Calculated properties

1. orthorhombic ZrSc2Pt3Pd3In3 (Imm2, orthorhombic), under biaxial strain of +2% in the (100) plane, other dimensions fixed: PBEsol N(E) within ~0.4 eV of EF 0.532 states/eV per atom, E(ε) − E(0) 14.03 meV atom⁻¹, average in-plane stress (tensile positive) 6.141 GPa
2. Ti2Ta2Ru3Cu (R3m): EV93 N(E) within ~0.4 eV of EF 0.707 states/eV per atom
3. 1T-PtSe2, Ir_Pt defect, substitution level 1/18: r²SCAN+rVV10 N(E) within ~0.4 eV of EF 0.161 states/eV per atom
4. TaNb14Sb (P4/mmm), neutral Nb vacancy (site 1 of 5), 32-atom cell: r2SCAN N(E) within ~0.4 eV of EF 1.062 states/eV per atom
5. orthorhombic ordered Ba0.5Ca0.5Mg0.75Cd0.25 (Fmmm, orthorhombic), (1,1) superlattice: r²SCAN+SOC N(E) within ~0.4 eV of EF 0.816 states/eV per atom
6. tetragonal Ru2Al3 (I4/mmm, tetragonal), Sb_Ru defect, substitution level 1/10: SCAN (remark: doubtful: the average over energy may be far from the value at the Fermi level itself, and can even change the other way) N(E) within ~0.4 eV of EF 0.276 states/eV per atom
7. MnTe5 (P2/m): r2SCAN N(E) within ~0.4 eV of EF 0.308 states/eV per atom, maximum local spin moment 4.258 μB
8. tetragonal Mn4Ir2Co4NiPdGa4 (I-42m, tetragonal): r2SCAN N(E) within ~0.4 eV of EF 0.424 states/eV per atom, spin polarization ratio near the Fermi energy 19.03 %, maximum local spin moment 3.501 μB, excess enthalpy over a mechanical mixture of P-4m2 Mn2IrCo2NiGa2 and P-4m2 Mn2IrCo2PdGa2 -0.101 meV atom⁻¹
9. tetragonal CaAuBi2 (P4/nmm, tetragonal): r²SCAN+D3(BJ)-ATM N(E) within ~0.4 eV of EF 0.509 states/eV per atom
10. monoclinic ordered HfS1.75Te0.25 (Pm, monoclinic): vdW-DF3-opt1 N(E) within ~0.4 eV of EF 0.158 states/eV per atom
11. tetragonal Ti2IrCo2PtAl2 (P-4m2, tetragonal): HISS N(E) within ~0.4 eV of EF 0.224 states/eV per atom, spin polarization ratio near the Fermi energy 99.80 %, maximum local spin moment 1.782 μB
12. rhombohedral Y8CTe4Se3 (R-3m, rhombohedral), C_Se (q = 0) defect, 32-atom simulation cell: r²SCAN+SOC N(E) within ~0.4 eV of EF 0.335 states/eV per atom